Compound, Symmetry, Case, Theory, Remark, Result, lab value
hexagonal Fe1 Ge1 Sc1, P-62m, "double counting: fixed, kelvin: 600", "PBEsol+DMFT at 600 K with a fixed double counting, paramagnetic", -, "Eg (DMFT, paramagnetic) 0.0 eV; DFT+DMFT mass enhancement factor 2.6; electronic specific heat coefficient γ per formula unit from dynamical mean-field theory 31.9 mJ/(mol K²); largest dynamically screened local magnetic moment along a single axis in the paramagnetic phase (DMFT) 1.4 μB; largest single-axis instantaneous local moment from dynamical mean-field theory 2.17 μB", -
orthorhombic Ba2 Bi3 Ca1 In1, Cmce, temperature: 300, "Boltzmann equation in PET-MAD, on a structure that the potential relaxed and DFT didn't", -, "average phonon thermal conductivity at room temperature from Boltzmann transport with an ML potential 0.48 W/m-K; highest principal lattice thermal conductivity at room temperature from the Peierls–Boltzmann equation with a machine-learned force field 0.57 W/m-K; lattice thermal conductivity along the least conductive direction at room temperature (BTE, machine-learned potential) 0.41 W/m-K; ratio of κL along the most conductive direction to that along the least conductive at room temperature (Boltzmann transport, ML interatomic potential) 1.41; isotopically pure mean κL at room temperature (MLIP, BTE) 0.48 W/m-K; average phonon linewidth as a percentage of frequency at room temperature from a BTE calculation with a machine learning potential (MLP) 4.6 %", -
ZB GaAs, -, +2.25% shear strain between [110] and [001], LDA (VWN), doubtful: the gap is so narrow that the bands may be crossed or inverted, calculated smallest valence-to-conduction band gap at the same k-point 0.084 eV, "unstrained GaAs (cubic, F-43m): band gap = 1.42 eV (direct)"
trigonal As2 Au3 Cs2, P-3m1, -, r2SCAN+rVV10, -, calculated density 6.92 g/cm3; energy relative to competing phases 41 meV atom⁻¹; crystal binding energy relative to isolated atoms 3.18 eV per atom, -
monoclinic ordered Ge0.6Si0.4Te, Cm, -, r2SCAN+D4, -, net spin moment 0.00 μ_B/atom, -
orthorhombic Ac1 Cu1 Mg1 S3, Cmcm, -, HSEsol, -, calculated direct band gap 1.84 eV; calculated density 5.51 g/cm3; energy relative to competing phases 167 meV atom⁻¹, -
orthorhombic Ni3 Se8 Ta2, Pbam, -, r2SCAN with independent particles and HSE06's gap, -, maximum theoretical power conversion efficiency (PCE) of a solar absorber layer 100 nm thick 18.5 %, -
rhombohedral As1 Ga1 In1 P1, R3m, -, LDA, -, Debye temperature derived from elastic moduli 316.7 K, -
hexagonal Cd2 K2 Sb1 Sn1, P-6m2, -, r2SCAN, the magnetic order is undecided, net spin moment 0.10 μ_B/atom, -
Ra(N3)2, I422, -, r2SCAN, -, E_form -0.18 eV per atom, -
tetragonal O2 Pb1 Se1 Zr1, P4mm, -2% biaxial strain in the (100) plane, GLLB-SC, -, calculated smallest valence-to-conduction band gap at the same k-point 3.843 eV, -
Ca3Au3PbAs2, P-62m, -, "PBEsol, Reuss's bound at 300 K", -, Reuss-averaged bulk modulus at room temperature (PBEsol) 65 GPa, -